With DFT (PBEsol), we obtain for NaTl-type LiZn (+3.6% shear strain between [001] and [110]) an average distance from each atom to its closest neighbor of 2.576 Å, a minimum distance from Li to its nearest neighbors of 2.571 Å and a maximum distance from Li to its first-shell neighbors of 2.674 Å. With DFT (PBEsol), we obtain for Mg2HgSSe2 [I-4m2] (on the lattice of Cd2HgSSe2) an average distance from each atom to its closest neighbor of 2.582 Å and an avg. NN distance at the Mg site (4 neighbors) of 2.569 Å. With DFT (PBEsol), we obtain for B2 RuGa [Pm-3m] (+2% biaxial strain in the (110) plane, other dimensions held) an average distance from each atom to its closest neighbor of 2.606 Å, a minimum distance from Ga to its nearest neighbors of 2.606 Å and a maximum distance from Ga to its first-shell neighbors of 2.641 Å. Calculations on TiGe₃ [I4/mmm, #139] (on the lattice of TiGa3) with DFT (PBEsol) yield an average distance from each atom to its closest neighbor of 2.648 Å and an avg. NN distance at the Ge site (12 neighbors) of 2.793 Å. Calculations on zinc-blende aluminum arsenide [F4̄3m, #216] (+2% biaxial strain in the (111) plane, other dimensions held) with DFT (PBEsol) yield an average distance from each atom to its closest neighbor of 2.478 Å, a minimum distance from As to its nearest neighbors of 2.478 Å and a maximum distance from As to its first-shell neighbors of 2.498 Å. With DFT (PBE), we obtain for the (112̄0) surface of ordered Cd₀.₅Zn₀.₅Te [P3m1, #156] (4.5 Å film) an average distance from each atom to its closest neighbor of 2.652 Å, a height difference between the highest and lowest nuclei in the film of 2.943 Å and a shortest interatomic contact of 2.603 Å. With DFT (PBEsol), we obtain for RbLaO₂ [R3̄m, #166] (on the lattice of KLaO2) an average distance from each atom to its closest neighbor of 2.536 Å and an avg. NN distance at the Rb site (6 neighbors) of 2.879 Å. With DFT (PBEsol), we obtain for the (110) surface of ruthenium dioxide [Pa3̄, #205] (3.4 Å film) an average distance from each atom to its closest neighbor of 1.875 Å, a height difference between the highest and lowest nuclei in the film of 2.825 Å and a shortest interatomic contact of 1.833 Å. With DFT (PBEsol), we obtain for L12 LiAl₃ (on the lattice of ScAl3) an average distance from each atom to its closest neighbor of 2.876 Å and an avg. NN distance at the Li site (12 neighbors) of 2.876 Å. Calculations on a sheet of InGaSe2 [R3m] (2 layers) with PBE+D3(BJ) yield an average distance from each atom to its closest neighbor of 2.571 Å, a thickness between the outermost atoms of 13.27 Å and a mean interlayer spacing ⟨d⟩ of 8.150 Å. With DFT (PBEsol), we obtain for CaZn₂P₂ [P3̄m1, #164] (-3% uniaxial strain along [0001], other dimensions held) an average distance from each atom to its closest neighbor of 2.494 Å, a minimum distance from P to its nearest neighbors of 2.403 Å and a maximum distance from P to its first-shell neighbors of 2.463 Å. With DFT (PBEsol), we obtain for ScIn₃ [Pm3̄m, #221] (on the lattice of LaIn3) an average distance from each atom to its closest neighbor of 3.327 Å and an avg. NN distance at the Sc site (12 neighbors) of 3.327 Å. With DFT (PBEsol), we obtain for B2AsSb [R3m] (+3% uniaxial strain along [0001], other dimensions held) an average distance from each atom to its closest neighbor of 2.143 Å, a minimum distance from Sb to its nearest neighbors of 2.216 Å and a maximum distance from Sb to its first-shell neighbors of 2.329 Å. With DFT (PBEsol), we obtain for SnTe [R-3m] (on the lattice of GeTe) an average distance from each atom to its closest neighbor of 2.970 Å and an avg. NN distance at the Sn site (6 neighbors) of 2.970 Å. Calculations on In₃Ga₃AlSb₇ [R3m, #160] (-3% uniaxial strain along [0001], other dimensions held) with DFT (PBE) yield an average distance from each atom to its closest neighbor of 2.697 Å, a minimum distance from Ga to its nearest neighbors of 2.645 Å and a maximum distance from Ga to its first-shell neighbors of 2.727 Å. With r2SCAN meta-GGA, we obtain for ordered Mg₀.₅Zn₀.₅Se [R3̄m, #166] (+2.25% shear strain between [11-20] and [0001]) an average distance from each atom to its closest neighbor of 2.645 Å, a minimum distance from Se to its nearest neighbors of 2.619 Å and a maximum distance from Se to its first-shell neighbors of 2.729 Å. Calculations on HgZnSe2 [P3m1] (on the lattice of HgZnS2) with DFT (PBEsol) yield an average distance from each atom to its closest neighbor of 2.384 Å and an avg. NN distance at the Se site (4 neighbors) of 2.442 Å. Calculations on zinc-blende InP [F-43m] (+3% uniaxial strain along [001], other dimensions held) with DFT (PBEsol) yield an average distance from each atom to its closest neighbor of 2.569 Å, a minimum distance from In to its nearest neighbors of 2.569 Å and a maximum distance from In to its first-shell neighbors of 2.569 Å. Calculations on alpha-diplatinum silicide (+1% biaxial strain in the (001) plane, other dimensions held) with DFT (PBEsol) yield an average distance from each atom to its closest neighbor of 2.479 Å, a minimum distance from Si to its nearest neighbors of 2.479 Å and a maximum distance from Si to its first-shell neighbors of 2.479 Å. Calculations on a (112̄0) slab of calcium disilicide (about 8 Å thick, with Mg for the outermost Ca) with DFT (PBEsol) yield an average distance from each atom to its closest neighbor of 2.619 Å, a thickness between the outermost atoms of 6.382 Å and a substituent–host nearest-neighbor distance in the film of 3.203 Å. With DFT (PBEsol), we obtain for CuYO₂ [P6₃/mmc, #194] (on the lattice of CuInO2) an average distance from each atom to its closest neighbor of 1.895 Å and an avg. NN distance at the Y site (6 neighbors) of 2.201 Å. Calculations on magnesium oxide [Fm3̄m, #225] (+4.5% shear strain between [001] and [110]) with DFT (PBEsol) yield an average distance from each atom to its closest neighbor of 2.108 Å, a minimum distance from O to its nearest neighbors of 2.108 Å and a maximum distance from O to its first-shell neighbors of 2.109 Å. Calculations on RuCu2 [I4/mmm] (on the lattice of RuAl2) with DFT (PBEsol) yield an average distance from each atom to its closest neighbor of 2.589 Å and an avg. NN distance at the Cu site (14 neighbors) of 2.784 Å. Calculations on lutetium diboride [P6/mmm, #191] (on the lattice of MgB2) with DFT (PBEsol) yield an average distance from each atom to its closest neighbor of 2.008 Å and an avg. NN distance at the Lu site (12 neighbors) of 2.489 Å.